Simulation summary

Within r²SCAN+rVV10 shifted to the HSE06 gap, AuLaBaTe3 in Cmcm is found to have a computed onset energy in excess of the band gap Eg of 0.58 eV, a threshold energy for direct absorption of 10 per micrometer of 2.62 eV, a direct-transition absorption coefficient α(589 nm) of 2.1 per μm and an ideal PCE at 0.5 μm absorber thickness (direct transitions only) of 16.7 %.
Within r²SCAN+rVV10 with HSE06 band edges, Pmn21 AgCu2PS4(010) on I-42d CuAlS2(101) is found to have a valence band lineup (AgCu2PS4 measured from CuAlS2) of 0.0828 eV and a conduction band lineup (AgCu2PS4 measured from CuAlS2) of -0.559 eV.
Within r²SCAN+rVV10, MoTa3SeS7 in R3m is found to have a modulus of rigidity (G) of 33.6 GPa, a Young's modulus of 83.6 GPa, a Poisson ratio (ν) of 0.24, a mass density of 6.69 g/cm^3, a hydrostatic bulk modulus of 39.6 GPa and an A^U of 5.2.
LaCu in Pm-3m was studied in r2SCAN, where its orbital-resolved DOS at EF for La 5d (eV⁻¹ per La atom) equals 0.84, its orbital-resolved DOS at EF for La 4f (eV⁻¹ per La atom) equals 0.12 and its orbital-resolved DOS at EF for Cu 3d (eV⁻¹ per Cu atom) equals 0.11.